DFT results

We ran r2SCAN + spin-orbit coupling on LiSr₂Si₃ (Fddd) (remark: The undoped crystal's own electrons and holes change the coefficient by 10 μV/K or more up to 10²⁰ per cm³ at 300 K, up to 10²⁰ at 600 K and up to 10²¹ at 900 K, and the second set's often at heavier doping and lower temperature too. Those values, of which some even have their sign reversed, hang on the gap, and on giving electrons and holes the same relaxation time. r2SCAN usually makes a gap too narrow. HSE06 gives these bands no gap) and found that its intrinsic Seebeck coefficient along the a axis at 300 K is -145 μV K⁻¹, its intrinsic Seebeck coefficient along the a axis at 600 K is -146 μV K⁻¹, its intrinsic Seebeck coefficient along the a axis at 900 K is -140 μV K⁻¹, its intrinsic Seebeck coefficient along the b axis at 300 K is 77 μV K⁻¹, its intrinsic Seebeck coefficient along the b axis at 600 K is 0 μV K⁻¹ and its intrinsic Seebeck coefficient along the b axis at 900 K is -42 μV K⁻¹.